Calculations on Y6Sb2As3Te (C2/m) with r2SCAN+rVV10 yield a width of hyperbolic range of 0.00 eV and a mean interband ε2 from 800 to 2500 nm of 2.6. Calculations on Pt5RuSc6 (No. 65) with r2SCAN yield a width of hyperbolic range of 0.00 eV and a mean interband ε2 from 800 to 2500 nm of 19. Calculations on SnAu3Sr2 (No. 25) with r2SCAN yield a width of hyperbolic range of 0.00 eV and a mean interband ε2 from 800 to 2500 nm of 23. With r2SCAN, we obtain for Sn4AuRh3Ca2 (No. 115) a width of hyperbolic range of 0.00 eV and a mean interband ε2 from 800 to 2500 nm of 36.